Simulation summary

formula  space group  case  method  remark  result
Ba2SnBi2  P4/mbm  (100) surface, 16.8 Å film  PET-OMAD-S (machine-learned potential)  doubtful: the cells may differ in a second way, such as a distortion that only some of them made, so their differences needn't come from the stated change  surface energy 0.34 J/m²
Pt4RuLa7  No. 8  -  DFT-r2SCAN  -  electronic DOS at the Fermi energy 0.69 per eV per atom
La15In4Sn  P4/mmm  -  DFT-r2SCAN  -  ρ_calc 6.77 g/cc
ZnRu2Sb  No. 225  -  DFT-r2SCAN  -  volume 14.8 Å³ per atom
Si(111)/Ni2Si interface, with interfacial Ir  -  -  r2SCAN with HSE06 band edges  this method failed its lab check  Schottky barrier height for electrons 0.39 eV; Schottky barrier height for holes 0.73 eV
Al2Pd5  No. 62  -  DFT-r2SCAN  -  average QTAIM charge of Pd -0.76 e; average QTAIM charge of Al 1.91 e
orthorhombic V3B4(001) deposited on cubic CsPbF3(100)  -  -  r2SCAN+rVV10 with HSE06 band edges  this method failed a lab check: a barrier's change between two metals on one substrate  Schottky barrier height for holes 1.59 eV
Ba3GeO5  No. 130  (100) surface, terminated by Ba over O  DFT-r2SCAN  -  direction-averaged surface stress (tensile positive) 0.4 N/m
LaAgAl4  C2/m  -  DFT-r2SCAN  -  Im ε_inter at ħω = 0.5 eV 97; Im ε_inter at ħω = 0.75 eV 64; Im ε_inter at ħω = 1 eV 50; Im ε_inter at ħω = 1.25 eV 45; Im ε_inter at ħω = 1.5 eV 38; Im ε_inter at ħω = 2 eV 29
PdNi2  No. 71  -  DFT-PBEsol  -  majority-spin plasma energy 4.9 eV; density of states at the Fermi energy in the majority spin channel 0.15 per eV per atom; λ (majority spin) 0.061; transport EPC parameter in the majority spin channel 0.058; ħω_p (minority spin) 4.6 eV; Fermi-level DOS of minority-spin electrons 1.58 per eV per atom
Cu8SnGe  P422  -0.5% uniaxial strain along [110]  DFT-PBEsol  -  calculated E_gap 0.00 eV
AuLi2Ge  No. 216  -  DFT-r2SCAN  -  Im ε_inter at ħω = 3 eV 6.1; Im ε_inter at ħω = 5 eV 12
NiFe8Nb3  No. 160  -  DFT-r2SCAN  -  magnetic moment 1.36 μ_B/atom
Bi3In2Ca  No. 15  -  r2SCAN+rVV10  -  DOS(EF) (with SOC) 0.44 per eV per atom
Co3MnGe2  No. 164  -  DFT-r2SCAN  -  formation enthalpy -0.19 eV atom⁻¹
TiIn2O5  No. 62  F at the O position (F_O), Wyckoff site 4c, atomic coordinates 0.37, 0.25, 0.15  DFT-HSE06  -  (+/0) donor level above the valence band 3.69 eV; (+/0) donor level below the conduction band 0.00 eV
BiPtBa  No. 194  -  DFT-r2SCAN  -  mean-field transition temperature TMF 38 K; TCW 38 K
Pt2Te3Se  C2/m  -  r2SCAN+rVV10  -  Drude plasma energy ħΩ_p 3.15 eV; √⟨v_F²⟩ 5.08 ×10⁵ m/s; bulk resistivity × electron mean free path 26.9 ×10⁻¹⁶ Ω m²; lowest free-carrier plasma energy 3.07 eV; max. plasma freq. 3.30 eV; ρ0λ along the best axis 25.3 ×10⁻¹⁶ Ω m²
Fe4TmSi2  No. 136  (100) surface, 6.9 Å thick film  DFT-PBEsol  -  magnetic moment 0.86 μ_B/atom
ordered Al0.5Ga0.5N  No. 123  3/3 superlattice  DSH  -  calculated E_gap 3.59 eV
Mg2Cd3S4Se  R3m  +1.5% biaxial strain in the (10-10) plane  DFT-PBEsol  without LO-TO splitting  highest Γ-point phonon frequency 361 cm-1
NbHf3Sc3N8  No. 166  -  DFT-r2SCAN  -  reflectance (λ = 450 nm) 32 %; reflectance (λ = 550 nm) 16 %; reflectance (λ = 633 nm) 6 %; reflectance (λ = 650 nm) 4 %
ZnNaAsS4  No. 82  -  r2SCAN+rVV10  -  magnetic moment 0.00 μ_B/atom
PNS  No. 145  -  DFT-PBEsol  without LO-TO splitting  highest Γ-point phonon frequency 1175 cm-1